Formula & Space group & Case & Method & Electron-phonon coupling λ \\
\hline
Mo3Tc2Si3 & I4/m & spin-orbit: if heavy & linear response in r2SCAN & 1.17 \\
Zr8N7 & No. 225 & - & linear response in r2SCAN & 0.72 \\
Y4ZnS2 & Cmcm & - & linear response in r2SCAN & 0.53 \\
Al4Ta2C5 & No. 166 & - & linear response in PBEsol & 0.61 \\
Mo3C2 & No. 12 & - & linear response in r2SCAN & 1.35 \\